r2SCAN gives $\mathrm{N_{i}}^{0}$ in tetragonal Sc$_2$GaAlN$_4$ (I$\bar{4}$) (32 atoms/cell) a maximum host-atom displacement of 0.617 Å.

r2SCAN gives $\mathrm{Cd_{i}}^{0}$ in triclinic Pb$_4$CdSTe$_4$ (P$\bar{1}$) (30 atoms/cell) a maximum host-atom displacement of 0.402 Å.

r2SCAN gives $\mathrm{Ne_{i}}^{0}$ in hcp Ba (P6$_3$/mmc) (36 atoms/cell) a maximum host-atom displacement of 0.177 Å.

r2SCAN predicts that $\mathrm{Ta_{i}}^{0}$ in orthorhombic Ca$_3$TaN$_3$ (Cmcm) (28 atoms/cell) has a maximum host-atom displacement of 0.328 Å.

HSE06 predicts that $\mathrm{Va_{O}}^{0}$ (5-fold site) in trigonal K$_2$BaMnV$_2$O$_8$ (P$\bar{3}$m1) (28 atoms/cell) has a maximum host-atom displacement of 0.530 Å.